Computed values

We ran r²SCAN on 121Sb Mössbauer spectroscopy of KSb<sub>3</sub>O<sub>4</sub>Cl<sub>2</sub> (Amm2) and found that its mean isomer shift against InSb is -6.16 mm/s.